When CrHfAs2 (#164) (under biaxial strain of +2% in the (0001) plane, other dimensions fixed) is calculated with LDA, the DOS near EF (about ±0.4 eV) is 0.570 states/eV per atom and the largest single-site spin moment (m_max) is 2.728 Bohr magnetons.
We ran r²SCAN+SOC on La4Pd3O8 (#139) (under biaxial strain of +0.8% in the (001) plane) and found that its DOS near EF (about ±0.4 eV) is 0.150 states/eV per atom.